According to r2SCAN shifted to the HSE06 gap, strontium hydroxide bromide (C2/m, #12) has an onset of direct absorption at 1 per μm of 5.80 eV, a calculated onset above band gap of 0.06 eV, an onset of direct absorption at 10 per μm of 6.66 eV, a direct absorption at 589 nm of 0.00 per μm and an efficiency of an ideal solar cell 0.5 μm thick by direct absorption of 0.0 %.
According to r2SCAN, In2Ni9Ti (P4/mmm, #123) has an interband ε2 (0.5 eV) of 52, an interband ε2 (0.75 eV) of 58, an interband ε2 (1 eV) of 67, an interband ε2 (1.25 eV) of 62, an interband ε2 (1.5 eV) of 52 and an interband ε2 (2 eV) of 23.
According to r2SCAN+rVV10, cubic YPt3(100) grown on cubic LiI(100), fit 2 has a shortest distance across of 2.68 Å and an interface dipole of 1.81 eV.
According to r2SCAN+U, the (0 0 1) facet of NiO8P2SrZn (P-1, #2) (Sr termination above O) has a moment within spheres of topmost atoms (Ni) of 1.70 μB.
According to r2SCAN+rVV10, C10H8Cl2HgN2S2 (C2/c, #15) has a distance to the next valence band of 0.00 eV.
At the r2SCAN level, N2ScTi2 (Immm, #71) shows a density of 4.55 g/cm³, an energy above competing phases of 48 meV/atom, a cohesive energy of 6.29 eV/atom and a states at Fermi level of 0.51 per eV per atom.
At the r2SCAN level, Ruddlesden–Popper LaNaO4Ti shows an electron mass (in the ab plane) of 0.62 m_e.
At the HSE06 level, N on C's site next to Si on C's site in C (Fd-3m) shows a binding energy (positive if they attract) (N_C(+1) + Si_C(0) → N_C–Si_C(+1)) of 1.25 eV, a binding energy (positive if they attract) (N_C(0) + Si_C(0) → N_C–Si_C(0)) of 1.27 eV and a binding energy (positive if they attract) (N_C(-1) + Si_C(0) → N_C–Si_C(-1)) of 1.69 eV.
At the r2SCAN level, Cr4HfTa (F-43m, #216) shows a states at the Fermi level of 0.52 per eV per atom.
According to r2SCAN+rVV10, Bi2CaMn2 (P-3m1, #164) has an isochoric specific heat at 298 K of 0.213 J/(g K).
According to HSE06, BrClN (P-1, #2) has a calculated least direct gap of 3.11 eV and a calculated band gap with spin-orbit coupling of 3.03 eV.
At the HSE06 level, the (010) surface of ScSbTe (Pnma) (8.1 Å film) (remark: doubtful) shows a surface electron affinity of 4.61 eV.
According to r2SCAN, a V_Pd^0 center in Mg5PdZn2 (Fmmm, #69) (32-atom cell) has a mean outward shift of the defect site's first shell of neighbours of 0.088 Å and a largest shift of a host atom of 0.121 Å.
At the r2SCAN level, BaGa2Mg2N4 (Cm, #8) shows a volume of 13.4 Å³ per atom.
At the HSE06 level, P2O3 (P21) (layer: kind 2 of 2) shows a calculated layer band gap of 4.93 eV.
At the r2SCAN level, N4Na2NpPa (P2/m, #10) shows a calculated band gap of 1.02 eV.
At the HISS level, FeIn3 (P4_2/mnm, #136) (on the lattice of RuIn3) shows a calculated band gap of 0.00 eV.
According to r2SCAN+rVV10, Mn3S4Se2 (P3m1, #156) has a net moment of 1.00 μB per atom.
At the r2SCAN+rVV10 level, C6H14N4O2 (C2/c, #15) shows an electron mass (along b) of 3.4 m_e, an electron mass (at 14° from [10−1]) of 5.5 m_e and an electron mass (at 3° from [101]) of 9.3 m_e.
At the r2SCAN+rVV10 level, Ba3IrPt (R-3m, #166) shows an elastic constant (C11) of 54.6 GPa, an elastic constant (C12) of 30.7 GPa, an elastic constant (C13) of 6.5 GPa, an elastic constant (C33) of 22.4 GPa, an elastic constant (C44) of 1.8 GPa and an elastic constant (C14) of 1.3 GPa.
According to r2SCAN+rVV10, Bi2MgSe4 (Fd-3m, #227) has a field gradient Vzz (Bi) of -2.28 ×10²¹ V/m², a field gradient's asymmetry (Bi) of 0.00, a quadrupole coupling size (Bi) of 23.3 MHz, a highest NQR line (Bi) of 3.88 MHz, a field gradient Vzz (Mg) of 0.00 ×10²¹ V/m² and a field gradient Vzz (Se) of 4.07 ×10²¹ V/m².
According to r2SCAN, the (001) surface of YRu2Ge2 (I4/mmm) (ending in half a plane of Y over Ge) has an outer atoms move out from slab middle (Y) of -0.57 Å.
According to r2SCAN+rVV10 with HSE06 band edges, cubic RbCl(100)/rhombohedral RbLaSe2(10-14) has a valence offset (film less substrate) of -2.96 eV and a conduction offset (film less substrate) of 0.465 eV.
According to HSE06, the (11-20) surface of Ca4Ag2ZnGa (R-3m) (12.8 Å film) has a density of states within about 0.2 eV of the Fermi level of 0.507 states/eV per atom.